Simulation summary

ZrTi2B6 (space group R-3m)
functional: PBE
formation energy referenced to the P6/mmm phases of TiB2 and ZrB2: 40.98 meV per atom